Calculated properties

DFT-LDA gives TiAl2 (P-3m1) a conventional cell volume of 47.16 Å³ and a number of formula units Z of 1. DFT (r2SCAN) predicts that AuRbS (Pmma) has a conventional cell volume of 183.3 Å³ and a number of atoms in the cell of 6. DFT-LDA predicts that HgSe (P6$_{3}$/mmc) has a conventional cell volume (4 atoms) of 107.4 Å³. DFT (r2SCAN) gives As$_{2}$CdGeRb (P$\bar{1}$) a conventional cell volume of 562.4 Å³ and a number of atoms in the cell of 20. PBEsol+U predicts that half-Heusler CoSbZr has a conventional cell volume (12 atoms) of 213.6 Å³. SevenNet-0+D3(BJ) (machine-learned potential) gives O$_{4}$SnZn$_{2}$ (I$\bar{4}$2d) a conventional cell volume (Z = 4) of 345.3 Å³. PET-MAD-S 1.6 (machine-learned potential) predicts that CdGa$_{3}$Rh$_{2}$ (Fmmm) has a conventional cell volume (24 atoms) of 426.1 Å³. rigid-ion Morse (force field) gives GeO$_{4}$Sn (P2$_{1}$/c) a conventional cell volume of 127.4 Å³ and a number of formula units Z of 2. DFT (PBEsol) gives AsBGaSb (Pmm2) a conventional cell volume of 80.87 Å³ and a number of formula units Z of 1. hybrid DFT (HSE06) gives ordered Mg$_{0.5}$Zn$_{0.5}$Ge$_{0.5}$Si$_{0.5}$As$_{2}$ (I$\bar{4}$) a conventional cell volume (16 atoms) of 369.4 Å³. mBEEF predicts that NbO$_{6}$Ti$_{2}$ (P$\bar{3}$1m) has a conventional cell volume (9 atoms) of 95.71 Å³ and a volume per atom of 10.63 Å³. SCAN+rVV10 gives CsLiMgTe$_{2}$ (I$\bar{4}$m2) a conventional cell volume (Z = 2) of 332.6 Å³ and a volume per atom of 33.26 Å³. DFT (r2SCAN) predicts that Ca$_{2}$Li$_{6}$O$_{6}$Pb (R$\bar{3}$) has a conventional cell volume (hexagonal axes, Z = 3) of 497.3 Å³. DFT (PBEsol) gives tetragonal Cu2HgSnTe4 (I-4, tetragonal) a conventional cell volume of 470.7 Å³ and a number of formula units Z of 2. DFT (PBEsol) predicts that Fe$_{3}$NTi$_{3}$ (Fd$\bar{3}$m) has a conventional cell volume of 1290 Å³ and a number of formula units Z of 16. DFT (PBEsol) gives AuCa$_{2}$LaTe$_{4}$ (P2/m) a conventional cell volume of 246.6 Å³, a number of formula units Z of 1 and a volume per atom of 30.83 Å³. rigid-ion Morse (force field) predicts that TiO2 (P63/mmc) has a conventional cell volume (Z = 4) of 279.3 Å³ and a volume per atom of 23.28 Å³. DFT (r2SCAN) predicts that MgNi$_{2}$Sr$_{2}$ (P4/mbm) has a conventional cell volume (10 atoms) of 246.1 Å³. DFT (r2SCAN) gives Au$_{2}$NPdV$_{2}$ (P$\bar{3}$m1) a conventional cell volume (Z = 2) of 163.0 Å³. DFT (r2SCAN) predicts that GeSi$_{2}$Y$_{2}$ (Immm) has a conventional cell volume of 207.4 Å³, a number of atoms in the cell of 10 and a volume per atom of 20.74 Å³. DFT (PBE) gives Cs3LiPb4 (P-4m2) a conventional cell volume of 388.3 Å³ and a number of atoms in the cell of 8. DFT (r2SCAN) predicts that IrNaP (P2$_{1}$3) has a conventional cell volume (12 atoms) of 239.2 Å³. r2SCAN+rVV10 gives BiGa$_{5}$P$_{4}$ (P3m1) a conventional cell volume (Z = 8) of 1703 Å³. DFT (PBEsol) predicts that N$_{4}$Ti$_{7}$Zr (Amm2) has a conventional cell volume of 300.4 Å³ and a number of formula units Z of 2. DFT-LDA gives AsBa$_{2}$S$_{6}$Sb (Fm$\bar{3}$m) a conventional cell volume (Z = 4) of 944.6 Å³. PET-OMat-S (machine-learned potential) predicts that SSeSn$_{2}$ (C2/m) has a conventional cell volume of 210.9 Å³ and a number of formula units Z of 2. optB86b-vdW gives GaI2Br (C2/m) a conventional cell volume of 635.4 Å³ and a number of atoms in the cell of 16. DFT (r2SCAN) predicts that Ba$_{2}$Si$_{4}$Sr$_{3}$ (P2$_{1}$/c) has a conventional cell volume of 586.4 Å³ and a number of atoms in the cell of 18. r2SCAN+rVV10 gives AgAlBe$_{2}$MgTe$_{5}$ (C2) a conventional cell volume (Z = 4) of 1099 Å³. DFT (r2SCAN) gives BeTa$_{2}$ (I4/mcm) a conventional cell volume (12 atoms) of 177.0 Å³ and a volume per atom of 14.75 Å³. hybrid DFT (HSE06) gives Be$_{2}$O$_{4}$Ti (R$\bar{3}$) a conventional cell volume (hexagonal axes) of 1230 Å³, a number of atoms in the cell of 126 and a volume per atom of 9.760 Å³. DFT (PBEsol) predicts that Pd6Si2Ge (P-62c) has a conventional cell volume (Z = 2) of 254.7 Å³ and a volume per atom of 14.15 Å³.